Calculated properties

When a nitrogen self-interstitial (N_i) in AlN [F-43m, #216] is calculated with r2SCAN with HSE06 band edges (remark: further charges may be stable), the number of singly occupied orbitals in the +3 charge state is 0.00, the number of singly occupied orbitals in the +2 charge state is 1, the number of singly occupied orbitals in the +1 charge state is 2, the number of singly occupied orbitals in the 0 charge state is 1 and the number of singly occupied orbitals in the -1 charge state is 0.00.
When LaCoIrSn2 [P4/nmm, #129] is calculated with DFT-r2SCAN, the Co spin moment magnitude (with SOC) is 1.26 μ_B.
We ran r2SCAN+rVV10 on Gd2Sc2BI5 [C2/m, #12] and found that its computed energy gap is 0.19 eV.
We ran r2SCAN+SOC on holes in the valence band of Bi2O2(SO4) [C2/c, #15] and found that its peak relaxation-time-normalized power factor at 300 K is 9.2 ×10¹⁰ W/(m K² s), its peak relaxation-time-normalized power factor at 600 K is 18 ×10¹⁰ W/(m K² s) and its peak relaxation-time-normalized power factor at 900 K is 24 ×10¹⁰ W/(m K² s).
When Ba2MgAg6Ga [R-3m] is calculated with DFT-r2SCAN, the (ρλ)_max (worst transport axis) is 30.6 ×10⁻¹⁶ Ω m².
We ran DFT-r2SCAN on Sc9HfAl2 [P4/mmm, #123] and found that its logarithmic derivative of the magnetic moment with respect to volume is 2.60 and its B is 64.6 GPa.
When R-3m Bi2Te2S(0001) on F-43m InP(111)B is calculated with r2SCAN+rVV10 with HSE06 band edges, the valence band lineup (film measured from the substrate) is 0.673 eV and the conduction band lineup (film measured from the substrate) is -0.475 eV.
When In on Te's site in AgInTe2 [I-42d] (in the growth that favours it most) is calculated with r2SCAN+rVV10 with HSE06 band edges, the defect formation energy E^f for a mid-gap Fermi level is 2.00 eV.
We ran PET-OMat-S (machine-learned potential) on a neutral palladium-on-platinum antisite (Pd_Pt) (next to 5 Ge, 2 Pd, 2 Pt and 1 Si) in Pd3Pt5Si2Ge6 [Pm, #6] (32-atom simulation cell, with respect to the elemental phases) and found that its formation energy is 0.08 eV.
When Cs8I4Br3 [C2/m, #12] is calculated with r2SCAN+rVV10, the number of electrons per f.u. not assigned to any atom is 0.40.
We ran r2SCAN shifted to the HSE06 gap on Ra(BF4)2 [C2/m, #12] and found that its lowest photon energy with direct absorption coefficient α_dir ≥ 1 μm⁻¹ is 11.06 eV, its computed absorption onset relative to the band gap is 0.65 eV, its lowest photon energy with direct absorption coefficient α_dir ≥ 10 μm⁻¹ is 11.44 eV, its α_dir(589 nm) is 0.00 per μm and its ideal solar cell efficiency η (thickness L = 0.5 μm, direct absorption) is 0.0 %.
We ran DFT-HSE06 on Ti3P [I-4, #82] and found that its computed energy gap is 0.00 eV.